First-principles data

| Crystal | Space group | System | Theory | 600 K Seebeck coefficient when doped to 1e+18 carriers per cubic centimeter [uV/K] | 600 K Seebeck coefficient when doped to 1e+19 carriers per cubic centimeter [uV/K] | 600 K Seebeck coefficient when doped to 1e+20 carriers per cubic centimeter [uV/K] |
|---|---|---|---|---|---|---|
| Ag2CdSnS4 | I-42m | electrons | HSE06 with spin–orbit coupling | -361 | -177 | -57 |